First-principles data

W2MoSe2S4 (P3m1, trigonal); r²SCAN+rVV10; energy above the convex hull 41 meV/atom; cohesive energy per atom 5.32 eV per atom; calculated density 7.10 g/cm3; ΔE_f with SOC -0.804 eV per atom
Na5TlF6 (C2/m, monoclinic); DFT (r2SCAN); energy above the convex hull 63 meV/atom; cohesive energy per atom 3.77 eV per atom; calculated density 4.31 g/cm3; ΔE_f with SOC -2.696 eV per atom
HgBeTe2 (Pmc21); r²SCAN+rVV10; energy above the convex hull 36 meV/atom; cohesive energy per atom 2.68 eV per atom; calculated density 6.92 g/cm3; ΔE_f with SOC -0.279 eV per atom
FeIn2SnO6 (P1, triclinic); r²SCAN+U; energy above the convex hull 27 meV/atom; calculated density 6.80 g/cm3; ΔE_f with SOC -1.818 eV per atom
Mg2CdO3 (P-3m1); DFT (r2SCAN); energy above the convex hull 53 meV/atom; cohesive energy per atom 4.52 eV per atom; calculated density 5.49 g/cm3
barium ruthenium trioxide (BaRuO3) (P3m1, trigonal); DFT (r2SCAN); energy above the convex hull 27 meV/atom; cohesive energy per atom 5.39 eV per atom; calculated density 6.50 g/cm3
RbTl2CrCl6 (P21/c, monoclinic); r²SCAN+U+rVV10; energy above the convex hull 37 meV/atom; calculated density 4.44 g/cm3; ΔE_f with SOC -1.451 eV per atom
CaCr2O6 (C2/m, monoclinic); r²SCAN+U; energy above the convex hull 123 meV/atom; calculated density 3.13 g/cm3
Mg4Sb2O9 (P-1, triclinic); DFT (r2SCAN); energy above the convex hull 15 meV/atom; cohesive energy per atom 4.86 eV per atom; calculated density 4.94 g/cm3; ΔE_f with SOC -2.355 eV per atom
Ce2CdZnAs2O2 (P-4m2, tetragonal); DFT (r2SCAN); energy above the convex hull 18 meV/atom; cohesive energy per atom 4.71 eV per atom; calculated density 6.82 g/cm3
Na2NpPuS4 (P2/m, monoclinic); DFT (r2SCAN); energy above the convex hull 0.0 meV/atom; cohesive energy per atom 4.64 eV per atom; calculated density 5.68 g/cm3; ΔE_f with SOC -1.891 eV per atom
Cs2NaLi2I5 (C2/m, monoclinic); r²SCAN+rVV10; energy above the convex hull 0.0 meV/atom; cohesive energy per atom 2.89 eV per atom; calculated density 3.99 g/cm3; ΔE_f with SOC -1.557 eV per atom